crystal  symmetry  method  result
Ca2RhIr3Ge4 (calcium rhodium iridium germanide)  P-4m2  r²SCAN  ε_2^inter(3 eV) 9.6; ε_2^inter(5 eV) 5.5
Sr5Ge2Si  I4/mcm  r²SCAN  ε_2^inter(0.5 eV) 3.9; ε_2^inter(0.75 eV) 5.8; ε_2^inter(1 eV) 6.3; ε_2^inter(1.25 eV) 7.3; ε_2^inter(1.5 eV) 11; ε_2^inter(2 eV) 12